Simulation summary

1. FeCo2NiN (P4/mmm), on the lattice of FeCo2PdN: DFT-HSE06 magnetic moment 1.46 μB/atom
2. Ba2IrO4Rb (No. 139): DFT-r2SCAN magnetic moment 0.00 μB/atom
3. MnNi2Pd (No. 123): WC magnetic moment 1.21 μB/atom
4. Bi3K3PuS8 (No. 166): r2SCAN+rVV10 magnetic moment 0.00 μB/atom
5. CuF6Ge (No. 2), under biaxial strain of -1.5% in the (001) plane: DFT-r2SCAN magnetic moment 0.12 μB/atom
6. CrRu2Si (R-3m): DFT-PBEsol magnetic moment 0.00 μB/atom
7. F4Gd3S2 (No. 139), +3% strain applied along the [001] axis: PBEsol+SOC magnetic moment 2.25 μB/atom
8. MgNpS3 (No. 11): DFT-r2SCAN magnetic moment 0.00 μB/atom
9. Al7NbO48Ta16 (No. 8): DFT-r2SCAN (remark: the magnetic order is undecided) magnetic moment 0.00 μB/atom
10. Ga5Mn4Ru (No. 123): DFT-r2SCAN magnetic moment 0.00 μB/atom
11. Cl8EuSr3 (No. 139): r2SCAN+rVV10 magnetic moment 0.58 μB/atom
12. Ca2EuSn4 (No. 71): DFT-PBEsol magnetic moment 1.00 μB/atom
13. Mn2Ta5S10 (C2221): r2SCAN+rVV10 magnetic moment 0.00 μB/atom
14. HfLi2MoO6 (No. 146): r2SCANh magnetic moment 0.00 μB/atom
15. Pb2CeFeO6 (R3): r2SCAN+U magnetic moment 0.00 μB/atom
16. FNbO3Sr (No. 33): DFT-r2SCAN magnetic moment 0.00 μB/atom
17. L12-ordered Fe3Pt: DFT-PBEsol magnetic moment 2.02 μB/atom [measured: saturation moment per atom = 2.2 μB (Cu3Au (L1_2) type, ordered, extrapolated to 0 K, magnetization)]
18. Rb2MnU3O11 (R-3c): r2SCAN+U magnetic moment 0.29 μB/atom
19. AgGaMgSe3 (No. 20): r2SCAN+rVV10 magnetic moment 0.00 μB/atom
20. Mn2FeSi (F-43m): HSEsol (remark: doubtful) magnetic moment 0.50 μB/atom
21. Sc2As (Pnma): DFT-r2SCAN magnetic moment 0.33 μB/atom
22. C3Mo2Sm2 (No. 12): DFT-r2SCAN (remark: 4f moments left out) magnetic moment 0.00 μB/atom
23. RhS2 (No. 205): DFT-r2SCAN magnetic moment 0.00 μB/atom
24. PtSbZn (No. 216): DFT-r2SCAN magnetic moment 0.00 μB/atom
25. RbK3Pd2P2 (Pm): r2SCAN+rVV10 magnetic moment 0.13 μB/atom
26. La6OsO12 (R-3): DFT-r2SCAN magnetic moment 0.11 μB/atom
27. AsNaTe2 (No. 5): r2SCAN+rVV10 magnetic moment 0.00 μB/atom
28. CaCl8IrLi2 (No. 2): r2SCAN+rVV10 magnetic moment 0.00 μB/atom
29. Ag2CuNi5Ru4 (No. 8): DFT-r2SCAN magnetic moment 0.80 μB/atom
30. Ag2O4RuZn (No. 11): DFT-r2SCAN magnetic moment 0.00 μB/atom
31. Br2Cl4CsIrRb (No. 119), under biaxial strain of +3.6% in the (001) plane: DFT-r2SCAN magnetic moment 0.11 μB/atom
32. Co2O5Sr2 (No. 46): LAK (remark: in its own antiferromagnetic order) magnetic moment 0.00 μB/atom